Crystal  Symmetry  Functional  Remark  Result
modderite (CoAs)  -  GGA-PBEsol  -  unit cell volume 102.8 Å³; number of formula units Z 4; volume per atom 12.84 Å³
orthorhombic LiAlS2  Pmc21  HSE06  -  cell volume V 157.8 Å³; number of formula units Z 2
hexagonal Sc6FeAs2  P-62m  GGA-PBEsol  -  conventional cell volume 170.8 Å³; number of atoms in the cell 9
monoclinic InAlCl6  C2  r2SCAN+rVV10  -  cell volume 387.8 Å³; number of formula units Z 2; volume per atom 24.24 Å³
monoclinic Ga4NP2As  Pm  GFN1-xTB (tight binding)  -  volume of the conventional unit cell (8 atoms) 162.5 Å³
rock-salt LaP  Fm-3m  r²SCAN  -  cell volume V (Z = 4) 223.2 Å³; volume per atom 27.90 Å³
BiSb3Se4Te2  R3m  PBE+D3(BJ)  -  unit cell volume (hexagonal axes, Z = 3) 851.1 Å³
orthorhombic CuZnSe2  Pmc21  GGA-PBEsol  -  volume of the unit cell (Z = 2) 170.6 Å³
orthorhombic SnTe  Cmcm  rev-vdW-DF2  -  unit cell volume (8 atoms) 254.5 Å³
trigonal B6P2AsSb3  P3m1  HSE06  -  unit-cell volume 180.0 Å³; number of atoms in the cell 12; volume per atom 15.00 Å³
trigonal ThMg2Ge2  P-3m1  r2SCAN+rVV10  -  volume of the unit cell (Z = 1) 119.5 Å³
orthorhombic InAlBSb3  Imm2  PET-MAD-S 1.6 (machine-learned potential)  -  unit cell volume (12 atoms) 323.4 Å³
metacinnabar (HgS)  -  LDA  -  unit cell volume (8 atoms) 198.8 Å³
monoclinic ordered Sn0.5Ge0.5S0.75Se0.25  Cm  SevenNet-l3i5 (machine-learned potential)  doubtful: it relaxed to a cell whose proportions differ from the given one's by over 8%  volume of the unit cell (16 atoms) 395.8 Å³; volume per atom 24.73 Å³
rhombohedral NaAgTiWO6  R3  CHGNet 0.3.0 (machine-learned potential)  -  conventional cell volume (hexagonal axes, 30 atoms) 357.0 Å³; volume per atom 11.90 Å³
monoclinic TaNbAsN  Pc  r2SCAN+SOC  -  volume of the conventional unit cell 130.9 Å³; number of atoms in the cell 8